Compound & Functional & Remark & Result \\
\hline
amorphous Hf60La27Si13 oxide & r2SCAN+rVV10 & a learned potential made the glass; this method failed its lab check; its conductivities tend to be low & kAF (T = 600 K) 0.839 W m-1 K-1 \\
amorphous La70Ta30 oxide & r2SCAN+rVV10 & a learned potential made the glass; this method failed its lab check; its conductivities tend to be low & kAF (T = 600 K) 0.803 W m-1 K-1 \\
amorphous Sb₃₈Se₆₂ & r2SCAN+rVV10 & a learned potential made the glass; this method failed its lab check; its conductivities tend to be low & kAF (T = 600 K) 0.183 W m-1 K-1 \\
amorphous (Al₂O₃)₀.₆(B₂O₃)₀.₄ & r2SCAN+rVV10 & a learned potential made the glass; this method failed its lab check; its conductivities tend to be low & kAF (T = 600 K) 1.29 W m-1 K-1 \\
amorphous Ge₁₂Sb₂₂Se₁₃S₅₃ & r2SCAN+rVV10 & a learned potential made the glass; this method failed its lab check; its conductivities tend to be low & kAF (T = 600 K) 0.166 W m-1 K-1 \\
amorphous (ZnO)₀.₆₃(In₂O₃)₀.₂₄(Ga₂O₃)₀.₁₃ & r2SCAN+rVV10 & a learned potential made the glass; this method failed its lab check; its conductivities tend to be low & kAF (T = 100 K) 0.453 W m-1 K-1; kAF (T = 150 K) 0.582 W m-1 K-1; kAF (T = 200 K) 0.669 W m-1 K-1; kAF (T = 250 K) 0.728 W m-1 K-1; kAF (T = 400 K) 0.817 W m-1 K-1; kAF (T = 500 K) 0.843 W m-1 K-1 \\
amorphous Ga46Sn44Zn10 oxide & r2SCAN+rVV10 & a learned potential made the glass; this method failed its lab check; its conductivities tend to be low & kAF (T = 600 K) 1.00 W m-1 K-1 \\
amorphous B60H40 at 1.435 g/cm³ & r2SCAN+rVV10 & a learned potential made the glass; this method failed its lab check; its conductivities tend to be low & kAF (T = 100 K) 0.201 W m-1 K-1; kAF (T = 150 K) 0.259 W m-1 K-1; kAF (T = 200 K) 0.314 W m-1 K-1; kAF (T = 250 K) 0.367 W m-1 K-1; kAF (T = 400 K) 0.489 W m-1 K-1; kAF (T = 500 K) 0.538 W m-1 K-1 \\
amorphous (Al₂O₃)₀.₇₇(MgO)₀.₂₃ & r2SCAN+rVV10 & a learned potential made the glass; this method failed its lab check; its conductivities tend to be low & kAF (T = 600 K) 1.86 W m-1 K-1 \\
amorphous Sn₅Ge₂₂Sb₁₄Se₅₉ & r2SCAN+rVV10 & a learned potential made the glass; this method failed its lab check; its conductivities tend to be low & kAF (T = 600 K) 0.159 W m-1 K-1 \\
amorphous Si65Al13Y13B9 oxide & r2SCAN+rVV10 & a learned potential made the glass; this method failed its lab check; its conductivities tend to be low & kAF (T = 100 K) 0.418 W m-1 K-1; kAF (T = 150 K) 0.572 W m-1 K-1; kAF (T = 200 K) 0.679 W m-1 K-1; kAF (T = 250 K) 0.756 W m-1 K-1; kAF (T = 400 K) 0.895 W m-1 K-1; kAF (T = 500 K) 0.946 W m-1 K-1 \\
amorphous SiO₁.₆₃₄N₀.₂₄₄ & r2SCAN+rVV10 & a learned potential made the glass; this method failed its lab check; its conductivities tend to be low & kAF (T = 100 K) 0.459 W m-1 K-1; kAF (T = 150 K) 0.664 W m-1 K-1; kAF (T = 200 K) 0.810 W m-1 K-1; kAF (T = 250 K) 0.916 W m-1 K-1; kAF (T = 400 K) 1.11 W m-1 K-1; kAF (T = 500 K) 1.18 W m-1 K-1 \\
amorphous B₄₀C₅₅H₅ (at.%, ρ = 2.449 g/cm³) & r2SCAN+rVV10 & a learned potential made the glass; this method failed its lab check; its conductivities tend to be low & kAF (T = 100 K) 0.445 W m-1 K-1; kAF (T = 150 K) 0.820 W m-1 K-1; kAF (T = 200 K) 1.18 W m-1 K-1; kAF (T = 250 K) 1.49 W m-1 K-1; kAF (T = 400 K) 2.12 W m-1 K-1; kAF (T = 500 K) 2.35 W m-1 K-1 \\
amorphous Ge₁₃Sb₉Te₇₁Se₇ & r2SCAN+rVV10 & a learned potential made the glass; this method failed its lab check; its conductivities tend to be low & kAF (T = 100 K) 0.125 W m-1 K-1; kAF (T = 150 K) 0.129 W m-1 K-1; kAF (T = 200 K) 0.130 W m-1 K-1; kAF (T = 250 K) 0.131 W m-1 K-1; kAF (T = 400 K) 0.132 W m-1 K-1; kAF (T = 500 K) 0.132 W m-1 K-1 \\
amorphous (GeO₂)₀.₅₁(TiO₂)₀.₄₉ & r2SCAN+rVV10 & a learned potential made the glass; this method failed its lab check; its conductivities tend to be low & kAF (T = 600 K) 0.942 W m-1 K-1 \\
amorphous Si₀.₅₄Zr₀.₂₅Al₀.₂₁O₀.₇₄N₀.₇₇ & r2SCAN+rVV10 & a learned potential made the glass; this method failed its lab check; its conductivities tend to be low & kAF (T = 600 K) 1.22 W m-1 K-1 \\
amorphous Si₆₄N₃₆ (at.%, ρ = 2.550 g/cm³) & r2SCAN+rVV10 & a learned potential made the glass; this method failed its lab check; its conductivities tend to be low & kAF (T = 100 K) 0.434 W m-1 K-1; kAF (T = 150 K) 0.633 W m-1 K-1; kAF (T = 200 K) 0.765 W m-1 K-1; kAF (T = 250 K) 0.853 W m-1 K-1; kAF (T = 400 K) 0.985 W m-1 K-1; kAF (T = 500 K) 1.02 W m-1 K-1 \\
amorphous Ge33Ti27Si24Ta16 oxide & r2SCAN+rVV10 & a learned potential made the glass; this method failed its lab check; its conductivities tend to be low & kAF (T = 600 K) 0.755 W m-1 K-1 \\
amorphous Ge₂₄As₃₇Se₃₉ & r2SCAN+rVV10 & a learned potential made the glass; this method failed its lab check; its conductivities tend to be low & kAF (T = 600 K) 0.171 W m-1 K-1 \\
amorphous Si₂₇C₅₇H₁₆ (at.%, ρ = 2.452 g/cm³) & r2SCAN+rVV10 & a learned potential made the glass; this method failed its lab check; its conductivities tend to be low & kAF (T = 100 K) 0.410 W m-1 K-1; kAF (T = 150 K) 0.636 W m-1 K-1; kAF (T = 200 K) 0.800 W m-1 K-1; kAF (T = 250 K) 0.918 W m-1 K-1; kAF (T = 400 K) 1.11 W m-1 K-1; kAF (T = 500 K) 1.17 W m-1 K-1 \\
amorphous (SnO₂)₀.₅₆(ZnO)₀.₄₄ & r2SCAN+rVV10 & a learned potential made the glass; this method failed its lab check; its conductivities tend to be low & kAF (T = 600 K) 0.937 W m-1 K-1 \\
amorphous Ge40Zr40Hf20 oxide & r2SCAN+rVV10 & a learned potential made the glass; this method failed its lab check; its conductivities tend to be low & kAF (T = 600 K) 0.955 W m-1 K-1 \\
amorphous (In₂O₃)₀.₆(ZnO)₀.₄ & r2SCAN+rVV10 & a learned potential made the glass; this method failed its lab check; its conductivities tend to be low & kAF (T = 100 K) 0.462 W m-1 K-1; kAF (T = 150 K) 0.602 W m-1 K-1; kAF (T = 200 K) 0.696 W m-1 K-1; kAF (T = 250 K) 0.760 W m-1 K-1; kAF (T = 400 K) 0.854 W m-1 K-1; kAF (T = 500 K) 0.881 W m-1 K-1 \\
amorphous Zr₀.₅₁Si₀.₄₉O₁.₁₅N₀.₅₆₇ & r2SCAN+rVV10 & a learned potential made the glass; this method failed its lab check; its conductivities tend to be low & kAF (T = 100 K) 0.414 W m-1 K-1; kAF (T = 150 K) 0.588 W m-1 K-1; kAF (T = 200 K) 0.715 W m-1 K-1; kAF (T = 250 K) 0.808 W m-1 K-1; kAF (T = 400 K) 0.969 W m-1 K-1; kAF (T = 500 K) 1.02 W m-1 K-1 \\
amorphous Ga₁₃Ge₂₅Sb₃₂S₃₀ & r2SCAN+rVV10 & a learned potential made the glass; this method failed its lab check; its conductivities tend to be low & kAF (T = 600 K) 0.193 W m-1 K-1 \\
amorphous (HfO₂)₀.₅₅(TiO₂)₀.₄₅ & r2SCAN+rVV10 & a learned potential made the glass; this method failed its lab check; its conductivities tend to be low & kAF (T = 600 K) 1.08 W m-1 K-1 \\
amorphous 52Al₂O₃·27P₂O₅·21B₂O₃ & r2SCAN+rVV10 & a learned potential made the glass; this method failed its lab check; its conductivities tend to be low & kAF (T = 100 K) 0.400 W m-1 K-1; kAF (T = 150 K) 0.561 W m-1 K-1; kAF (T = 200 K) 0.678 W m-1 K-1; kAF (T = 250 K) 0.763 W m-1 K-1; kAF (T = 400 K) 0.914 W m-1 K-1; kAF (T = 500 K) 0.968 W m-1 K-1 \\
amorphous 74SnO₂·17ZnO·9GeO₂ & r2SCAN+rVV10 & a learned potential made the glass; this method failed its lab check; its conductivities tend to be low & kAF (T = 600 K) 0.888 W m-1 K-1 \\
amorphous Si₀.₅₉Al₀.₄₁O₀.₇₇N₀.₆₈₃ & r2SCAN+rVV10 & a learned potential made the glass; this method failed its lab check; its conductivities tend to be low & kAF (T = 600 K) 1.62 W m-1 K-1 \\
amorphous (SiO₂)₀.₈₅(TiO₂)₀.₁₅ & r2SCAN+rVV10 & a learned potential made the glass; this method failed its lab check; its conductivities tend to be low & kAF (T = 600 K) 1.06 W m-1 K-1 \\
amorphous Hf₀.₇₅Si₀.₂₅O₁.₅₅₆N₀.₂₉₆ & r2SCAN+rVV10 & a learned potential made the glass; this method failed its lab check; its conductivities tend to be low & kAF (T = 600 K) 0.860 W m-1 K-1 \\
amorphous Zn55Al26In13Si6 oxide & r2SCAN+rVV10 & a learned potential made the glass; this method failed its lab check; its conductivities tend to be low & kAF (T = 600 K) 0.842 W m-1 K-1 \\